formula & symmetry & theory & energy of formation [eV/atom] \\
\hline
orthorhombic AuLiCl₂ & I222 & HSE06 & -1.09 \\
MgZn4Cl10 & R-3m & r²SCAN+rVV10 & -1.57 \\
tetragonal NiTe₄ & I4̄m2 & r²SCAN+rVV10 & 0.05 \\
orthorhombic Ni₂TlS₃ & Cmcm & r²SCAN+rVV10 & -0.31 \\
trigonal Ti₂TaC₃ & P3̄m1 & PBE & -0.90 \\
orthorhombic PbBaLiCsO₄ & Cmc2₁ & r2SCAN & -1.76 \\
tetragonal CdCu₂La₂ & P4/mbm & r2SCAN & -0.25 \\
monoclinic ThTl₆I₁₀ & C2/m & r²SCAN+rVV10 & -0.89 \\